Computed values

At the r²SCAN level, HfRh4Zn3 in P4/mmm shows an interband ε2 (0.5 eV) of 30, an interband ε2 (0.75 eV) of 29, an interband ε2 (1 eV) of 26, an interband ε2 (1.25 eV) of 20, an interband ε2 (1.5 eV) of 21 and an interband ε2 (2 eV) of 20.